C13H18N2O4 [Cc] was studied in r²SCAN+rVV10, where its electron m* at 20° relative to the a–b plane normal equals 7.6 mₑ, its electron effective mass at 20° from the a axis equals 18 mₑ and its electron m* (∥ b) equals 23 mₑ.
MgHg₂CdSe₄ [I4̄2m] was studied in r²SCAN+rVV10, where its electron eff. mass (ab plane) equals 0.081 mₑ and its me*[001] equals 0.093 mₑ.
Within r²SCAN+rVV10, Co(BrO4)2·6H2O [P-3m1] is found to have an electron eff. mass (ab plane) of 0.83 mₑ and a me*[001] of 0.87 mₑ.
Within r²SCAN+rVV10, NaTlCaCl4 [Imma] is found to have a me*[001] of 1.2 mₑ, an electron effective mass along the a axis of 1.5 mₑ and an electron m* (∥ b) of 3.9 mₑ.
Within r²SCAN+rVV10, C₂₄H₃₆N₁₀Ni [P1̄] is found to have an electron m* at 6° relative to [101̄] of 3.8 mₑ, an electron effective mass at 30° from the a axis of 12 mₑ and a me* at 2° from b of 20 mₑ.
Within r²SCAN+rVV10, KTlAg2Cl6 [R3] is found to have an electron eff. mass (ab plane) of 0.66 mₑ and a me*[001] of 0.99 mₑ.
Within r²SCAN+rVV10, CsSrAlSe₃ [Cmcm] is found to have an electron effective mass along the a axis of 0.20 mₑ, a me*[001] of 0.54 mₑ and an electron m* (∥ b) of 0.99 mₑ.
Within r²SCAN, Na3CrNp2S6 [C2/m] is found to have an electron m* at 13° relative to [101] of 1.1 mₑ, an electron m* (∥ b) of 3.1 mₑ and an electron m* at 12° relative to [101̄] of 3.5 mₑ.
Within r²SCAN+rVV10, Ba₂ZnZrSe₅ [Cmc2₁] is found to have an electron effective mass along the a axis of 0.23 mₑ, a me*[001] of 1.1 mₑ and an electron m* (∥ b) of 7.0 mₑ.
C8H7N3O3S [P-1] was studied in r²SCAN+rVV10, where its electron effective mass along the a axis equals 2.1 mₑ.
Within r²SCAN, SrGeRuO₆ [P3̄1c] is found to have an electron eff. mass (ab plane) of 10 mₑ and a me*[001] of 33 mₑ.
Within r²SCAN+U, CrGeWO₆ [P4₂nm] is found to have an electron eff. mass (ab plane) of 2.6 mₑ.